Calculated properties

Crystal & Symmetry & Theory & Result \\
\hline
HgCu$_2$SiS$_4$ & I$\bar{4}$2m, #121 & r²SCAN & unit cell volume 307.2 Å³; number of formula units Z 2 \\
Mg4CrRh5 & P4/mmm & r²SCAN & unit cell volume 145.0 Å³; number of atoms in the cell 10 \\